DFT results

| formula | symmetry | functional | remark | result |
|---|---|---|---|---|
| Zr₄TaB₂ | P6₃/mmc | r2SCAN | - | net moment 0.00 μB/formula unit |
| Ca₂CuF₈ | C2/m | PBEsol+D3(BJ) | - | total magnetic moment 0.00 μB/formula unit |
| La₄Pd₃ | I4̄3d | r2SCAN | - | total magnetization 0.00 μB per formula unit |
| Fe5Co4Pd | P4/mmm | r2SCAN | another spin order may be lower | total magnetic moment per formula unit 22.94 μB |
| CsMnAuSe₂ | Cmme | r²SCAN+rVV10 | - | magnetic moment per formula unit 0.00 μB |
| La₄GeI₅ | C2/m | r²SCAN+rVV10 | - | magnetic moment per formula unit 0.00 μB |
| CeMn₂Ni₃ | Cmmm | r2SCAN | - | net moment per formula unit 7.24 μB |
| MnAs₂Te₄ | C2/m | r²SCAN+rVV10 | - | total magnetization 0.00 μB per formula unit |